Calculated properties

r2SCAN run on Pt12Si5 [P4/n, #85], (100) surface plane finished: WF = 5.15 eV
r2SCAN run on Hf5Ga3 [P6_3/mcm, #193], (10-10) surface plane finished: WF = 4.77 eV
r2SCAN+rVV10 run on BaSb2 [P2_1/m, #11], (10-2) surface plane, Sb termination above BaSb finished: WF = 3.30 eV
r2SCAN run on Ba2IrCuAl4 [Amm2], (100) surface, ending in Al over BaIr finished: WF = 3.27 eV
r2SCAN run on MnRuO4 [I4_1md, #109], (101) surface plane, O termination above RuO2 finished: WF = 5.68 eV
r2SCAN run on CuMn3(PO4)4 [Pm, #6], (010) surface plane, 2 O termination above CuMnP2O4 finished: WF = 7.70 eV
r2SCAN run on skutterudite NiSb3, (110) surface plane, 2 Sb termination above Ni2Sb2 finished: WF = 4.61 eV
r2SCAN run on Li4Sn3 [Immm, #71], (112) surface plane finished: WF = 3.63 eV